First-principles data

Task: estimate the DFT-r2SCAN result for CaSnIrO₆ (P3̄1c, No. 163) (T = 600 K).
Answer: frequency at which the normalised accumulated lattice thermal conductivity reaches 50% 67 cm^-1 and frequency at which the normalised accumulated lattice thermal conductivity reaches 90% 156 cm^-1

Q: What does DFT-r2SCAN give for SrRuO3 (Pnma) (at 300 K)?
A: The frequency at which the normalised accumulated lattice thermal conductivity reaches 50% is 72 cm^-1 and the frequency at which the normalised accumulated lattice thermal conductivity reaches 90% is 357 cm^-1.

Task: estimate the DFT-r2SCAN result for BaTb₂O₄ (Pnma, No. 62) (T = 300 K).
Answer: frequency at which the normalised accumulated lattice thermal conductivity reaches 50% 56 cm^-1 and frequency at which the normalised accumulated lattice thermal conductivity reaches 90% 131 cm^-1

Task: estimate the r2SCAN+rVV10 result for HoAgTe2 (P-421m) (at 300 K).
Answer: frequency at which the normalised accumulated lattice thermal conductivity reaches 50% 23 cm^-1 and frequency at which the normalised accumulated lattice thermal conductivity reaches 90% 73 cm^-1

Q: What does r2SCAN+rVV10 give for Rb₂CoS₂ (Ibam, No. 72) (T = 300 K)?
A: The frequency at which the normalised accumulated lattice thermal conductivity reaches 50% is 34 cm^-1 and the frequency at which the normalised accumulated lattice thermal conductivity reaches 90% is 105 cm^-1.

Task: estimate the r2SCAN+rVV10 result for BaCu₂SnSeS₃ (P1, No. 1) (T = 300 K).
Answer: frequency at which the normalised accumulated lattice thermal conductivity reaches 50% 32 cm^-1 and frequency at which the normalised accumulated lattice thermal conductivity reaches 90% 74 cm^-1

Task: estimate the DFT-r2SCAN result for β-Y2NCl3 (C2/m) (at 300 K).
Answer: frequency at which the normalised accumulated lattice thermal conductivity reaches 50% 53 cm^-1 and frequency at which the normalised accumulated lattice thermal conductivity reaches 90% 155 cm^-1

Q: What does r2SCAN+rVV10 give for SbAsP2 (Cm) (at 600 K)?
A: The frequency at which the normalised accumulated lattice thermal conductivity reaches 50% is 51 cm^-1 and the frequency at which the normalised accumulated lattice thermal conductivity reaches 90% is 118 cm^-1.

Task: estimate the r2SCAN+rVV10 result for CsPrS₂ (R3̄m, No. 166) (T = 300 K).
Answer: frequency at which the normalised accumulated lattice thermal conductivity reaches 50% 49 cm^-1 and frequency at which the normalised accumulated lattice thermal conductivity reaches 90% 111 cm^-1

Q: What does DFT-r2SCAN give for Sr2RhO4 (I41/acd) (at 600 K)?
A: The frequency at which the normalised accumulated lattice thermal conductivity reaches 50% is 51 cm^-1 and the frequency at which the normalised accumulated lattice thermal conductivity reaches 90% is 238 cm^-1.

Task: estimate the DFT-r2SCAN result for BaSr₁₁Al₄O₁₆F₄ (P422, No. 89) (T = 300 K).
Answer: frequency at which the normalised accumulated lattice thermal conductivity reaches 50% 63 cm^-1 and frequency at which the normalised accumulated lattice thermal conductivity reaches 90% 406 cm^-1

Task: estimate the r2SCAN+rVV10 result for SrAl₂Sb₂ (R3̄m, No. 166) (T = 300 K).
Answer: frequency at which the normalised accumulated lattice thermal conductivity reaches 50% 66 cm^-1 and frequency at which the normalised accumulated lattice thermal conductivity reaches 90% 104 cm^-1

Task: estimate the r2SCAN+rVV10 result for Ba3GaS4Br (Pnma) (at 300 K).
Answer: frequency at which the normalised accumulated lattice thermal conductivity reaches 50% 33 cm^-1 and frequency at which the normalised accumulated lattice thermal conductivity reaches 90% 90 cm^-1

Task: estimate the DFT-r2SCAN result for eitelite Na₂Mg(CO₃)₂ (T = 300 K).
Answer: frequency at which the normalised accumulated lattice thermal conductivity reaches 50% 84 cm^-1 and frequency at which the normalised accumulated lattice thermal conductivity reaches 90% 227 cm^-1

Q: What does DFT-r2SCAN give for hexagonal diamond Si (P63/mmc) (at 300 K)?
A: The frequency at which the normalised accumulated lattice thermal conductivity reaches 50% is 102 cm^-1 and the frequency at which the normalised accumulated lattice thermal conductivity reaches 90% is 217 cm^-1.

Q: What does DFT-r2SCAN give for CaRu₂O₆ (Pnma, No. 62) (T = 300 K)?
A: The frequency at which the normalised accumulated lattice thermal conductivity reaches 50% is 80 cm^-1 and the frequency at which the normalised accumulated lattice thermal conductivity reaches 90% is 206 cm^-1.